DFT (LDA) predicts that LiGeP (space group R3m, No. 160) (remark: doubtful: the gap is so narrow that the bands may be inverted) has an effective mass of electrons of 0.29 mₑ.
DFT-r2SCAN gives LaNi4Zn8 (space group I4/mmm, No. 139) a V_zz(La) of 11.2 ×10²¹ V/m², a η of the EFG at La of 0.00, a modulus of the lanthanum nuclear quadrupole coupling e²Qq/h of 56.0 MHz, a highest nuclear quadrupole resonance frequency of lanthanum of 12.0 MHz, a V_zz(Ni) of -3.23 ×10²¹ V/m² and a η of the EFG at Ni of 0.09.
r²SCAN shifted to the HSE06 gap gives SrTa2N4 (space group Cmcm, No. 63) a refractive index along the a axis at 589 nm of 3.96, an index of refraction for b-polarized light (589 nm) of 3.00 and a c-axis refractive index at 589 nm of 3.40.
r²SCAN+U gives LaNiPoO6 (space group C2) an electron effective mass m_n* (density of states) of 3.6 mₑ, an effective density of states in the conduction band at room temperature of 1.7e+20 cm^-3, an energy of the next same-spin conduction band above the lowest conduction band of 0.97 eV, a ΔE from CBM to opposite-spin CBM of 0.65 eV, a hole eff. mass of 4.4 mₑ and a m_h* (DOS) of 3.5 mₑ.
optB88-vdW predicts that substitutional Hf on the Zr site (Hf_Zr) (site 3 of 3) in Zr5Ru6Al (space group C2/m, No. 12) (1 out of 10) (remark: doubtful: it includes the strain energy of another functional's geometry) has a substitution energy E_sub of -0.29 eV.
DFT-HSE06 gives MoCr2Ga (space group Ama2, No. 40) a computed electronic band gap of 0.00 eV.
DFT-r2SCAN gives TiAgAl2 (space group P4/mmm, No. 123) (remark: metallic, and in good metals electrons carry most of the heat) a bulk/shear modulus ratio of 1.81, a longitudinal sound velocity of 6.15 km s⁻¹, a transverse sound velocity of 3.47 km s⁻¹, a mean sound speed of 3.86 km s⁻¹, a Debye temperature θ_D of 456 K and a κ_ph,min of 1.1 W m⁻¹ K⁻¹.
DFT-r2SCAN gives ZnPdTeO6 (space group P-31c, No. 163) (T = 300 K) a median velocity of phonons carrying heat along the worst-conducting direction of 2.0 km s⁻¹ and a median heat-carrier lifetime in the least thermally conductive direction of 12 ps.